Simulation summary

Cd4ZnTe5 (R3m) by r2SCAN+rVV10 → aa component of the lattice thermal conductivity tensor at 300 K (BTE with r2SCAN force constants) 3.72 W m-1 K-1, b-axis κl at T = 300 K obtained by solving the BTE with the r²SCAN functional 3.72 W m-1 K-1, lattice thermal conductivity κL in the c direction at 300 K from the phonon BTE with the r2SCAN functional 3.54 W m-1 K-1, κ-weighted median phonon MFP (r2SCAN, BTE, 300 K) 102.9 nm, isotopically pure average lattice thermal conductivity at 300 K (r2SCAN, BTE) 3.71 W m-1 K-1, proportion of heat-carrying phonon scattering due to four-phonon interactions in an r2SCAN BTE calculation at 300 K 28.5 %
BaPd(010) on top of InGaSb2(001) [zincblende (100)] by r2SCAN+rVV10 with HSE06 band edges (remark: this method failed a lab check: a barrier's change between two metals on one substrate) → ΦBn 0.11 eV, ΦBp 0.00 eV
C40H32N2O4 (P-1) by r2SCAN+rVV10 → energy above the convex hull 249 meV atom⁻¹, cohesive energy 5.21 eV per atom, D_calc 1.37 g/cc
Fe1 Mn2 Si1 (I4/mmm, tetragonal) by r²SCAN → magnetic moment 0.33 μB per atom
GeSe1.792S0.208 (Fdd2), random alloy by r2SCAN+rVV10 → enthalpy of mixing 1.7 meV atom⁻¹, regular-solution interaction parameter 0.028 eV per shared site, D_calc 4.26 g/cc, V/V_Vegard − 1 -0.1 %
Al1 B1 Ca1 O4 (Ccc2, orthorhombic) by r²SCAN (remark: without LO-TO splitting) → highest optical phonon frequency at Γ 1384 1/cm
Co1 Cu1 La1 Y1 (Amm2, orthorhombic) by r2SCAN + spin-orbit coupling → orbital magnetic moment of cobalt with spins along c 0.062 Bohr magnetons, μ_orb of La (spins ∥ b) -0.003 Bohr magnetons, μ_orb of Co (spins ∥ b) 0.060 Bohr magnetons
ordered Sn0.2Ge0.8 (Imma, orthorhombic), +2.4% biaxial strain parallel to (100) by PBEsol → softest optical mode frequency at q = 0 (negative if unstable) 46.65 1/cm